Calculated properties

LiC (space group Immm, #71), +1.6% biaxial strain in the (001) plane; DFT-PBEsol; longest C–neighbour distance in the first coordination sphere: 1.261 angstrom; (001) out-of-plane strain: -0.519 %